Simulation summary

| compound | symmetry | functional | result |
|---|---|---|---|
| alpha′-NaV<sub>2</sub>O<sub>5</sub> | - | r2SCAN+U | electrons per atom (filled shells, V 3d) 3.0; band centre from the valence band top (filled shells, V 3d) -4.48 eV; electrons per atom (filled shells, O 2p) 4.8; band centre from the valence band top (filled shells, O 2p) -4.18 eV |
| La<sub>6</sub>Zn<sub>23</sub>Ge | Fm-3m | r2SCAN meta-GGA | electrons per atom (filled shells, La 5d) 3.1; band centre from the Fermi level (filled shells, La 5d) -1.93 eV; electrons per atom (filled shells, La 4f) 0.2; band centre from the Fermi level (filled shells, La 4f) -1.36 eV; electrons per atom (filled shells, Zn 3d) 10; band centre from the Fermi level (filled shells, Zn 3d) -7.43 eV |
| NbZn<sub>13</sub> | C2/m | r2SCAN meta-GGA | electrons per atom (filled shells, Nb 4d) 5.7; band centre from the Fermi level (filled shells, Nb 4d) -1.82 eV; electrons per atom (filled shells, Zn 3d) 10; band centre from the Fermi level (filled shells, Zn 3d) -7.51 eV |
| C<sub>38</sub>H<sub>36</sub> | P-1 | r2SCAN+rVV10 | electrons per atom (filled shells, C 2p) 3.1; band centre from the valence band top (filled shells, C 2p) -5.80 eV; electrons per atom (filled shells, H 1s) 0.7; band centre from the valence band top (filled shells, H 1s) -6.01 eV |